Formula; Symmetry; Case; Theory; Remark; Result
EuPd2Ge; Pnma; -; r2SCAN meta-GGA; -; formation energy from the elements -0.80 eV per atom
Gd3ONSe2; C2/m; -; r2SCAN meta-GGA; -; "n-type DOS effective mass 1.5 m_0; N_C (300 K) 4.8e+19 cm⁻³; energy offset of the next same-spin conduction band 0.05 eV; m_h 1.6 m_0; valence-band density-of-states effective mass 2.8 m_0; effective valence band density of states (300 K) 1.2e+20 cm⁻³"
magnesium orthovanadate; R-3m; aluminum-for-magnesium substitution (Al_Mg), in the growth regime where the defect forms most readily; r2SCAN with HSE06 band edges; further charges may be stable; "energy of formation for net charge +1 with the electron chemical potential at the VBM -2.37 eV; energy of formation for net charge 0 with the electron chemical potential at the VBM 1.63 eV"
A15 Cr3Ga; Pm-3n; -; DFT-LDA; -; net magnetization 0.00 μB per atom